First-principles data

Within DFT (r2SCAN), Hf₃NbO (No. 221) is found to have a N_5d(EF) of Hf in states/(eV·Hf atom) of 0.41, a N_4d(EF) of Nb in states/(eV·Nb atom) of 0.73 and a N_2p(EF) of O in states/(eV·O atom) of 0.024.

Ca₆Ir₂Ag (No. 71) was studied in DFT (r2SCAN), where its N_3d(EF) of Ca in states/(eV·Ca atom) equals 0.36, its N_5d(EF) of Ir in states/(eV·Ir atom) equals 0.39 and its N_4d(EF) of Ag in states/(eV·Ag atom) equals 0.028.

Within rev-vdW-DF2, Zr₂VS₄Se₂ (No. 156) (at 2 GPa) is found to have a theoretical electronic band gap of 0.00 eV.

Electron transport in marcasite-type osmium ditelluride was studied in r2SCAN+SOC (remark: The undoped crystal's own electrons and holes change the coefficient by 10 μV/K or more up to 10¹⁹ per cm³ at 900 K, and the second set's often at heavier doping and lower temperature too. Those values hang on the gap, and on giving electrons and holes the same relaxation time. r2SCAN usually makes a gap too narrow. HSE06 gives these bands a gap of 1.07 eV), where its maximum PF/τ at 300 K equals 12 ×10¹⁰ W/(m K² s), its maximum PF/τ at 600 K equals 37 ×10¹⁰ W/(m K² s) and its maximum PF/τ at 900 K equals 64 ×10¹⁰ W/(m K² s).